Simulation summary

Calculations on Na2NpPuN4 in #10 (at T = 300 K) with r²SCAN yield a median mean free path Λ of thermal energy carriers of 22 nm, a median group velocity v_g of the heat carriers of 2.9 km/s and a median lifetime of heat-carrying phonons of 6.9 ps.

Calculations on LuCuS2 in #62 (at T = 300 K) with r²SCAN yield a median mean free path Λ of thermal energy carriers of 33 nm, a median group velocity v_g of the heat carriers of 2.1 km/s and a median lifetime of heat-carrying phonons of 14 ps.